Simulation summary

r2SCAN+rVV10 predicts that a-Si29As38Se33 (remark: a learned potential made the glass) has an average As Born effective charge Z* of -0.16 e, an average Se Born effective charge Z* of -1.38 e and an average Si Born effective charge Z* of 1.78 e.
r2SCAN+rVV10 predicts that amorphous 80.7HfO2-9.1Al2O3-4.5Ta2O5-5.7ZrO2 (mol%) (remark: a learned potential made the glass) has an average Al Born effective charge Z* of 3.05 e, an average Hf Born effective charge Z* of 4.97 e, an average O Born effective charge Z* of -2.41 e, an average Ta Born effective charge Z* of 5.71 e and an average Zr Born effective charge Z* of 5.07 e.
r2SCAN+rVV10 predicts that amorphous 26.7Nb2O5-26La2O3-47.3ZrO2 (mol%) (remark: a learned potential made the glass) has an average La Born effective charge Z* of 4.40 e, an average Nb Born effective charge Z* of 5.69 e, an average O Born effective charge Z* of -2.53 e and an average Zr Born effective charge Z* of 5.11 e.
r2SCAN+rVV10 gives amorphous 35TiO2·65TeO2 (remark: a learned potential made the glass) an average O Born effective charge Z* of -2.39 e, an average Te Born effective charge Z* of 4.52 e and an average Ti Born effective charge Z* of 5.27 e.
r2SCAN+rVV10 predicts that a-Ga17As48Se35 (remark: a learned potential made the glass; the alloy has partly unmixed) has an average As Born effective charge Z* of 0.37 e, an average Ga Born effective charge Z* of 2.57 e and an average Se Born effective charge Z* of -1.74 e.
r2SCAN+rVV10 predicts that amorphous Ti56Ta25Bi19 oxide (remark: a learned potential made the glass) has an average Bi Born effective charge Z* of 4.59 e, an average O Born effective charge Z* of -2.64 e, an average Ta Born effective charge Z* of 6.42 e and an average Ti Born effective charge Z* of 5.10 e.
r2SCAN+rVV10 gives amorphous 79SnO2·21SiO2 (remark: a learned potential made the glass) an average O Born effective charge Z* of -1.98 e, an average Si Born effective charge Z* of 3.43 e and an average Sn Born effective charge Z* of 4.11 e.
r2SCAN+rVV10 predicts that a-Ge18Sb6Se76 (remark: a learned potential made the glass) has an average Ge Born effective charge Z* of 2.43 e, an average Sb Born effective charge Z* of 2.54 e and an average Se Born effective charge Z* of -0.77 e.